{"compound": "half-Heusler MgPtSb", "method": "LDA", "conventional cell volume [Å³]": 240.2, "number of formula units Z": 4, "volume per atom [Å³]": 20.02}
{"compound": "Mg14SnTe16", "space_group": "Imm2", "method": "r2SCAN+rVV10", "unit cell volume [Å³]": 2097, "number of formula units Z": 2}
{"compound": "trigonal MoSSe", "space_group": "P3m1", "method": "GFN1-xTB (tight binding)", "remark": "doubtful: it relaxed to a cell whose proportions differ from the given one's by over 8%", "unit cell volume (12 atoms) [Å³]": 227.3}
{"compound": "monoclinic ordered Hf₀.₅Zr₀.₅I₂", "space_group": "Pm", "method": "HSE06", "cell volume V (6 atoms) [Å³]": 217.6}
{"compound": "monoclinic Pt₃PdGe₂Si₂", "space_group": "Pm", "method": "SevenNet-0 (machine-learned potential)", "unit-cell volume (8 atoms) [Å³]": 129.4, "volume per atom [Å³]": 16.17}
{"compound": "trigonal In₇GaSe₄S₄", "space_group": "P3m1", "method": "HSE06+D3", "unit cell volume [Å³]": 446.9, "number of atoms in the cell": 16}
{"compound": "monoclinic CaBiO₃", "space_group": "P2₁/c", "method": "PBEsol", "volume of the unit cell [Å³]": 285.5, "number of atoms in the cell": 20}
{"compound": "monoclinic CsHg₂Cl₅", "space_group": "P2₁/m", "method": "r2SCAN+rVV10", "conventional cell volume (Z = 2) [Å³]": 463.7, "volume per atom [Å³]": 28.98}
{"compound": "Cu2CdSiSTe2Se", "space_group": "Cm", "method": "PBEsol", "conventional cell volume (16 atoms) [Å³]": 377.3}
{"compound": "hexagonal YPd₃Be₂", "space_group": "P6/mmm", "method": "r²SCAN", "volume of the unit cell (Z = 1) [Å³]": 89.10}
{"compound": "orthorhombic Ca₂MgAs₂", "space_group": "Cmc2₁", "method": "HSE06", "volume of the conventional unit cell (20 atoms) [Å³]": 508.8, "volume per atom [Å³]": 25.44}
{"compound": "tetragonal Ni₅SnF₁₂", "space_group": "I4₁md", "method": "r2SCAN+U", "unit-cell volume [Å³]": 884.9, "number of formula units Z": 4, "volume per atom [Å³]": 12.29}
{"compound": "hexagonal KCdCO₃F", "space_group": "P-6m2", "method": "PET-MAD-S 1.6 (machine-learned potential)", "unit cell volume [Å³]": 97.54, "number of atoms in the cell": 7}
{"compound": "tetragonal iron(III) antimonate", "space_group": "I4₁md", "method": "r2SCAN+U", "unit cell volume [Å³]": 266.2, "number of formula units Z": 4}
{"compound": "rhombohedral Pb₃MgZnTe₅", "space_group": "R3m", "method": "PBEsol", "conventional cell volume (hexagonal axes) [Å³]": 887.3, "number of atoms in the cell": 30, "volume per atom [Å³]": 29.58}
{"compound": "orthorhombic TiMo", "space_group": "Imma", "method": "r²SCAN", "unit-cell volume (Z = 4) [Å³]": 127.8}